Ca3Mg2Cu2Sb4 in P-3m1 | r2SCAN+rVV10 (remark: without LO-TO splitting) | ω_max(Γ): 269 cm^-1
TiV2Cr in P4/mmm, neutral V-on-Cr antisite, 32-atom cell, from the pure elements | hybrid DFT (HSE06) (remark: doubtful: it includes the strain energy of another functional's geometry) | formation enthalpy: -0.81 eV
ScZr12Zn3 in P4/mmm | DFT (r2SCAN) | unscreened plasma energy of the conduction electrons: 2.58 eV | minimum Drude plasma frequency over polarization directions: 2.33 eV | lowest plasmon energy: 16.11 eV | localised surface plasmon Q factor (−ε_1/ε_2) for 633 nm light: 0.33 | opaque-surface solar absorptance α_sol: 36 % | T_vis of a 10 nm film: 22 %
PdAsSe in P213, start: PBEsol | G0W0 from PBEsol | G0W0/PBEsol hot-electron lifetime at 2 eV: 5.7 fs | PBEsol+G₀W₀ inelastic mean free path (IMFP) of 2 eV electrons: 2.1 nm | inelastic lifetime τ of 2 eV holes from PBEsol-based G0W0: 8.7 fs | hole λ_inel (2 eV, G₀W₀ on PBEsol): 2.4 nm
TiNb2 in C2/m | DFT (r2SCAN) | product of resistivity and electron mean free path along the least favourable axis: 13.5 ×10⁻¹⁶ Ω m²
Fm-3m Au(111) on P-3m1 BaMg2P2(0001) | r2SCAN+rVV10 with HSE06 band edges (remark: this method failed a lab check: a barrier's change between two metals on one substrate) | n-SBH: 0.758 eV | p-SBH: 0.998 eV
Ge2S5 in C2/m | DFT-PBEsol | formation enthalpy: -0.04 eV per atom
LiBaAgHfS4 in P-42c | hybrid DFT (HSE06) | strong-absorption edge at α = 10 × 10⁴ cm⁻¹: 3.768 eV | optical reflectivity at a wavelength of 589 nm: 15.96 % | n at 589 nm: 2.331 | extinction coefficient at 589 nm: 0.000 | n at 193 nm: 2.129 | extinction coefficient at 193 nm: 1.544
Sr2Cu2Ga in Immm | DFT (r2SCAN) | unscreened plasma energy of the conduction electrons: 4.01 eV | minimum Drude plasma frequency over polarization directions: 2.20 eV | lowest plasmon energy: 3.08 eV | above-plasmon transparency window width: 0.00 eV | localised surface plasmon Q factor (−ε_1/ε_2) for 633 nm light: 0.66 | opaque-surface solar absorptance α_sol: 37 %
ZrNbCu2Si4 in P4mm, substitutional Ta impurity at the Zr site (TaZr), 1-in-4 replacement | hybrid DFT (HSE06) | density of states within about 0.4 eV of the Fermi energy: 0.162 states/eV per atom
2H-BaNiO3 (11-20) in P63/mmc, d_slab = 8.4 Å | vdW-DF2 | surface IP: 5.37 eV
ordered Sr0.5Ca0.5CdO2 in R-3m | hybrid DFT (HSE06) | calculated electronic band gap: 3.27 eV
ZrSnO3 in R-3 | DFT (r2SCAN) | calculated density: 4.70 g/cm³ | energy relative to competing phases: 132 meV atom⁻¹ | atomization energy per atom: 6.14 eV per atom
Hf2Pt2InBi in I-42d | hybrid DFT (HSE06) | calculated direct band gap: 1.05 eV | calculated band gap with SOC: 0.95 eV | calculated direct band gap with SOC: 0.95 eV
Ca2IrZn in R3m | r2SCAN+rVV10 | ⟨V_Bader⟩(Ca): 23.0 Å³ | ⟨V_Bader⟩(Ir): 43.4 Å³ | ⟨V_Bader⟩(Zn): 20.6 Å³
Mg2Ir2Ge3 in C2/m | DFT (r2SCAN) | Ir–Ge nearest-neighbor distance: 2.48 Å | Mg–Ir nearest-neighbor distance: 2.72 Å